inverse perovskite Er₃InN
functional: r2SCAN meta-GGA
cell volume: 105.9 Å³
number of formula units Z: 1

KBO₂ (potassium metaborate) (#122)
functional: DFT (PBEsol)
cell volume (16 atoms): 159.2 Å³
volume per atom: 9.948 Å³

Zr₆HfAl (#187)
functional: r2SCAN meta-GGA
cell volume: 178.2 Å³
number of atoms in the cell: 8

SrCaSSe (#160)
functional: PET-OMat-S+D3(BJ) (machine-learned potential)
cell volume (hexagonal axes): 313.0 Å³
number of atoms in the cell: 12